Calculated properties

PET-OMAD-S (machine-learned potential) gives alpha-Ti [P63/mmc, #194] a unit cell volume of 33.42 Å³ and a number of atoms in the cell of 2.
rev-vdW-DF2 gives SrCaLi2HfSe5 [Cm] a unit cell volume of 472.2 Å³ and a number of formula units Z of 2.
HSE06 hybrid DFT gives BaCuSbSe3 [P21/m] a unit cell volume (12 atoms) of 328.2 Å³ and a volume per atom of 27.35 Å³.
HSE06 hybrid DFT gives cubic ordered Sn0.5Si0.5 [F-43m, #216] a unit cell volume (8 atoms) of 217.3 Å³ and a volume per atom of 27.16 Å³.